Calculated properties

ZrCoNi2 in P4/mmm by r2SCAN + spin-orbit coupling -> magnetic anisotropy constant 0.14 MJ/m³, magnetic anisotropy energy 0.044 meV per magnetic atom, spin magnetisation 0.18 T
MnRuIr6 in P-6m2 by r2SCAN + spin-orbit coupling -> magnetic anisotropy constant 1.46 MJ/m³, magnetic anisotropy energy 1.0 meV per magnetic atom
MnPtS4 in C2/m by r2SCAN + spin-orbit coupling -> magnetic anisotropy constant 0.22 MJ/m³, magnetic anisotropy energy 0.15 meV per magnetic atom
SrMnFeC2 in I-4m2 by r2SCAN + spin-orbit coupling -> magnetic anisotropy constant 1.24 MJ/m³, magnetic anisotropy energy 0.26 meV per magnetic atom, spin magnetisation 0.18 T
TaCoRh2 in P4/mmm by r2SCAN + spin-orbit coupling -> magnetic anisotropy constant -1.67 MJ/m³, magnetic anisotropy energy -0.58 meV per magnetic atom, spin magnetisation 0.34 T
MgCoIrGa in F-43m by r2SCAN + spin-orbit coupling -> magnetic anisotropy constant 1.48 MJ/m³, magnetic anisotropy energy 0.50 meV per magnetic atom
Cs2MgMnCl6 in Fm-3m by r2SCAN + spin-orbit coupling -> magnetic anisotropy constant -0.011 MJ/m³, magnetic anisotropy energy -0.018 meV per magnetic atom
FeZn4 in I4/m by r2SCAN + spin-orbit coupling -> magnetic anisotropy constant -0.39 MJ/m³, magnetic anisotropy energy -0.17 meV per magnetic atom
CoRuIr6 in P4/mmm by r2SCAN + spin-orbit coupling -> magnetic anisotropy constant 1.93 MJ/m³, magnetic anisotropy energy 1.3 meV per magnetic atom
Co2Ir3 in R-3m by r2SCAN + spin-orbit coupling -> magnetic anisotropy constant 5.14 MJ/m³, magnetic anisotropy energy 1.0 meV per magnetic atom
Hf2ZrCo in P4/mmm by r2SCAN + spin-orbit coupling -> magnetic anisotropy constant 1.06 MJ/m³, magnetic anisotropy energy 0.51 meV per magnetic atom, spin magnetisation 0.18 T
La2MgNi9 in R3m by r2SCAN + spin-orbit coupling -> magnetic anisotropy constant -0.11 MJ/m³, magnetic anisotropy energy -0.013 meV per magnetic atom, spin magnetisation 0.15 T
ordered Co3Ge0.5Si0.5 in P4/mmm by r2SCAN + spin-orbit coupling -> magnetic anisotropy constant -0.83 MJ/m³, magnetic anisotropy energy -0.076 meV per magnetic atom, spin magnetisation 1.18 T
Fe2Pd2Pt5 in C2/m by r2SCAN + spin-orbit coupling -> magnetic anisotropy constant 0.78 MJ/m³, magnetic anisotropy energy 0.32 meV per magnetic atom, magnetic anisotropy field 2.5 T, magnetic hardness parameter 1.25, bound on the energy product 126 kJ/m³, spin magnetisation 0.80 T
MnTeS in F-43m by r2SCAN + spin-orbit coupling -> magnetic anisotropy constant 2.77 MJ/m³, magnetic anisotropy energy 1.2 meV per magnetic atom
LaCrFe11 in Imm2 by r2SCAN + spin-orbit coupling -> magnetic anisotropy constant 0.24 MJ/m³, magnetic anisotropy energy 0.022 meV per magnetic atom, magnetic anisotropy field 0.38 T, magnetic hardness parameter 0.34, bound on the energy product 368 kJ/m³, spin magnetisation 1.60 T
Rb2VCl5 in Fmm2 by r2SCAN + spin-orbit coupling -> magnetic anisotropy constant 0.017 MJ/m³, magnetic anisotropy energy 0.026 meV per magnetic atom
Ca2ScRuO6 in P21/c by r2SCAN + spin-orbit coupling -> magnetic anisotropy constant 0.21 MJ/m³, magnetic anisotropy energy 0.16 meV per magnetic atom
Ti4FeRu5 in P4/mmm by r2SCAN + spin-orbit coupling -> magnetic anisotropy constant -0.76 MJ/m³, magnetic anisotropy energy -0.67 meV per magnetic atom
SrCrF4 in C2/c by r2SCAN + spin-orbit coupling -> magnetic anisotropy constant 0.71 MJ/m³, magnetic anisotropy energy 0.39 meV per magnetic atom, magnetic anisotropy field 3.4 T, magnetic hardness parameter 1.79, bound on the energy product 56 kJ/m³, spin magnetisation 0.53 T
YFePd6 in P4/mmm by r2SCAN + spin-orbit coupling -> magnetic anisotropy constant -0.37 MJ/m³, magnetic anisotropy energy -0.29 meV per magnetic atom, spin magnetisation 0.40 T
Y2CoIr3 in R-3m by r2SCAN + spin-orbit coupling -> magnetic anisotropy constant 3.71 MJ/m³, magnetic anisotropy energy 2.4 meV per magnetic atom
HfMnAs2 in P-3m1 by r2SCAN + spin-orbit coupling -> magnetic anisotropy constant -1.21 MJ/m³, magnetic anisotropy energy -0.57 meV per magnetic atom, spin magnetisation 0.63 T
Mn2InC in P63/mmc by r2SCAN + spin-orbit coupling -> magnetic anisotropy constant 1.08 MJ/m³
TaMnRu2 in Fm-3m by r2SCAN + spin-orbit coupling -> magnetic anisotropy constant -1.20 MJ/m³, magnetic anisotropy energy -0.44 meV per magnetic atom
La4CoAu3 in P4/mmm by r2SCAN + spin-orbit coupling -> magnetic anisotropy constant 0.30 MJ/m³, magnetic anisotropy energy 0.39 meV per magnetic atom